First-principles data

1. Rb3PaU3Te8 in R-3m, rhombohedral: r²SCAN+rVV10 valence-band effective DOS at 300 K 4.3e+19 cm^-3, energy offset ΔE to the next same-spin valence band 0.11 eV, separation of the valence-band edges of the two spin channels 0.23 eV
2. CrSiF6 in P-1, triclinic: r²SCAN+U valence-band effective DOS at 300 K 1.7e+21 cm^-3, energy offset ΔE to the next same-spin valence band 0.98 eV
3. V2O3F in C2, monoclinic: r²SCAN+U valence-band effective DOS at 300 K 7.8e+20 cm^-3, energy offset ΔE to the next same-spin valence band 0.02 eV, separation of the valence-band edges of the two spin channels 1.81 eV
4. Mg30CrVO32 in P4/mmm, tetragonal: r²SCAN+U valence-band effective DOS at 300 K 5.9e+20 cm^-3, energy offset ΔE to the next same-spin valence band 1.74 eV, separation of the valence-band edges of the two spin channels 0.92 eV
5. CeTiF6 in Immm, orthorhombic: r²SCAN+U valence-band effective DOS at 300 K 6.4e+20 cm^-3, energy offset ΔE to the next same-spin valence band 0.07 eV
6. ZnCrSF5 in P1, triclinic: r²SCAN+U valence-band effective DOS at 300 K 8.1e+20 cm^-3, energy offset ΔE to the next same-spin valence band 0.71 eV, separation of the valence-band edges of the two spin channels 0.00 eV
7. In2UBr2Cl4 in C2/m: r²SCAN+U valence-band effective DOS at 300 K 3.1e+20 cm^-3, energy offset ΔE to the next same-spin valence band 0.01 eV, separation of the valence-band edges of the two spin channels 0.27 eV
8. La3EuHf4O14 in R-3m, rhombohedral: r²SCAN valence-band effective DOS at 300 K 3.6e+20 cm^-3, energy offset ΔE to the next same-spin valence band 0.02 eV, separation of the valence-band edges of the two spin channels 0.13 eV